Simulation summary

DFT-r2SCAN run on Si3Y4Zn in Pmm2, interstitial aluminum atom (remark: with one Zn atom pushed out of its site, with the framework broken) finished: Al–host binding energy for a single guest atom = -1.04 eV
DFT-r2SCAN run on (211)-oriented Th2Tl surface in I4/mcm, Tl-terminated, with Th beneath finished: direction-averaged surface stress (tensile positive) = 1.3 N/m
DFT-r2SCAN run on O6PtSbSr2 in C2/m, at T = 600 K finished: κ_L = 2.8 W/mK, isotopically pure κ_ph = 2.8 W/mK, phonon thermal conductivity for a grain size of 100 nm = 2.2 W/mK, phonon thermal diffusivity D_ph = 1.0 mm²/s, C_V per unit volume = 2.75 MJ/(m³ K), heat-capacity-weighted anharmonic phonon linewidth as a percentage of frequency = 4.9
r2SCAN+rVV10 shifted to the HSE06 gap run on guanine (C5H5N5O) in P21/c finished: n(0) = 1.83, ion-clamped dielectric constant = 3.34, real refractive index (589 nm) = 1.88, double refraction at long wavelengths = 0.092, birefringence at 589 nm = 0.087, Abbe number V_d = 21